At the r2SCAN+rVV10 level, orthorhombic Ba3CaSe4 in Cmmm shows a phonon entropy at 50 K of 52.8 J/(mol K), a phonon entropy at 100 K of 145.6 J/(mol K), a phonon entropy at 200 K of 268.8 J/(mol K), a phonon entropy at 298 K of 345.6 J/(mol K), a phonon entropy at 600 K of 483.2 J/(mol K) and a phonon entropy at 1000 K of 584.8 J/(mol K).
At the r2SCAN+rVV10 level, monoclinic Ba2YSe3 in C2/m shows a phonon entropy at 50 K of 34.8 J/(mol K), a phonon entropy at 100 K of 100.8 J/(mol K), a phonon entropy at 200 K of 192.0 J/(mol K), a phonon entropy at 298 K of 249.0 J/(mol K), a phonon entropy at 600 K of 352.2 J/(mol K) and a phonon entropy at 1000 K of 428.4 J/(mol K).
At the r²SCAN level, monoclinic Sr2Np2O7 in P21/m shows a phonon entropy at 50 K of 23 J/(mol K), a phonon entropy at 100 K of 78 J/(mol K), a phonon entropy at 200 K of 185 J/(mol K), a phonon entropy at 298 K of 270 J/(mol K), a phonon entropy at 600 K of 442 J/(mol K) and a phonon entropy at 1000 K of 578 J/(mol K).
At the r²SCAN level, CaLa2TiO6 in P21/c shows a phonon entropy at 50 K of 17 J/(mol K), a phonon entropy at 100 K of 59 J/(mol K), a phonon entropy at 200 K of 148 J/(mol K), a phonon entropy at 298 K of 222 J/(mol K), a phonon entropy at 600 K of 378 J/(mol K) and a phonon entropy at 1000 K of 501 J/(mol K).
According to r2SCAN+rVV10, trigonal SrCa2Bi2 in P-3m1 has a phonon entropy at 50 K of 42.5 J/(mol K), a phonon entropy at 100 K of 100.0 J/(mol K), a phonon entropy at 200 K of 176.0 J/(mol K), a phonon entropy at 298 K of 224.0 J/(mol K), a phonon entropy at 600 K of 310.0 J/(mol K) and a phonon entropy at 1000 K of 373.0 J/(mol K).
At the r²SCAN level, orthorhombic GdY3V4O16 in C222 shows a phonon entropy at 50 K of 26 J/(mol K), a phonon entropy at 100 K of 113 J/(mol K), a phonon entropy at 200 K of 307 J/(mol K), a phonon entropy at 298 K of 468 J/(mol K), a phonon entropy at 600 K of 818 J/(mol K) and a phonon entropy at 1000 K of 1104 J/(mol K).
At the r²SCAN level, Cu2TiS3 in C2/m shows a phonon entropy at 50 K of 17.4 J/(mol K), a phonon entropy at 100 K of 54.0 J/(mol K), a phonon entropy at 200 K of 123.0 J/(mol K), a phonon entropy at 298 K of 174.0 J/(mol K), a phonon entropy at 600 K of 273.0 J/(mol K) and a phonon entropy at 1000 K of 348.0 J/(mol K).
According to r²SCAN, orthorhombic SrSi6N8 in Imm2 has a phonon entropy at 50 K of 12 J/(mol K), a phonon entropy at 100 K of 40 J/(mol K), a phonon entropy at 200 K of 112 J/(mol K), a phonon entropy at 298 K of 184 J/(mol K), a phonon entropy at 600 K of 374 J/(mol K) and a phonon entropy at 1000 K of 544 J/(mol K).
At the r2SCAN+rVV10 level, tetragonal TlSn2Br5 in I4/mcm shows a phonon entropy at 50 K of 109.6 J/(mol K), a phonon entropy at 100 K of 218.4 J/(mol K), a phonon entropy at 200 K of 347.2 J/(mol K), a phonon entropy at 298 K of 424.8 J/(mol K), a phonon entropy at 600 K of 563.2 J/(mol K) and a phonon entropy at 1000 K of 664.8 J/(mol K).
According to r2SCAN+rVV10, EuCl3 in P21/m has a phonon entropy at 50 K of 16.4 J/(mol K), a phonon entropy at 100 K of 50.8 J/(mol K), a phonon entropy at 200 K of 106.4 J/(mol K), a phonon entropy at 298 K of 143.6 J/(mol K), a phonon entropy at 600 K of 211.6 J/(mol K) and a phonon entropy at 1000 K of 262.0 J/(mol K). When EuCl3 (hexagonal, P63/m) is measured, the standard entropy is 144.1 J/(mol K) (298 K).
According to r²SCAN, YAsS in Pnma has a phonon entropy at 50 K of 6.6 J/(mol K), a phonon entropy at 100 K of 27.6 J/(mol K), a phonon entropy at 200 K of 66.0 J/(mol K), a phonon entropy at 298 K of 93.0 J/(mol K), a phonon entropy at 600 K of 143.4 J/(mol K) and a phonon entropy at 1000 K of 181.2 J/(mol K).
At the r2SCAN+rVV10 level, KPb2Br5 in I4/mcm shows a phonon entropy at 50 K of 94.4 J/(mol K), a phonon entropy at 100 K of 202.4 J/(mol K), a phonon entropy at 200 K of 331.2 J/(mol K), a phonon entropy at 298 K of 408.8 J/(mol K), a phonon entropy at 600 K of 547.2 J/(mol K) and a phonon entropy at 1000 K of 649.6 J/(mol K).